## GeHfRh (Pnma)
r2SCAN meta-GGA results
density: 11.99 g/cm³
energy above competing phases: -82 meV/atom
cohesive energy: 6.16 eV/atom
states at Fermi level: 0.64 per eV per atom

## C3N5Y (Pbca)
r2SCAN+rVV10 results
density: 3.68 g/cm³
energy above competing phases: 5 meV/atom
cohesive energy: 6.32 eV/atom

## KPb2Pd2 (C2/m)
r2SCAN meta-GGA results
density: 8.29 g/cm³
energy above competing phases: 23 meV/atom
cohesive energy: 3.25 eV/atom
states at Fermi level: 0.36 per eV per atom

## C3N6Y2 (R-3c)
r2SCAN meta-GGA results
density: 2.77 g/cm³
energy above competing phases: 6 meV/atom
cohesive energy: 6.36 eV/atom